Simulation summary

Task: estimate the r2SCAN meta-GGA result for SrSi6N8 [Imm2] (remark: signs depend on the cell's orientation).
Answer: ionic contribution to the Pockels coefficient r$_{23}$ -0.82 pm/V, ionic contribution to the Pockels coefficient r$_{13}$ -0.36 pm/V, ionic contribution to the Pockels coefficient r$_{33}$ -0.47 pm/V, ionic contribution to the Pockels coefficient r$_{42}$ -0.09 pm/V and ionic contribution to the Pockels coefficient r$_{51}$ 0.26 pm/V